Calculated properties

crystal & symmetry & functional & remark & result \\
\hline
Zn3STe2 & C222 & Stillinger-Weber (force field) & doubtful: it relaxed to a cell whose proportions differ from the given one's by over 8% & volume of the unit cell 287.1 Å³; number of formula units Z 2 \\
TiAgNiAl & F-43m & MACE-MPA-0 (machine-learned potential) & - & unit cell volume 236.6 Å³; number of formula units Z 4 \\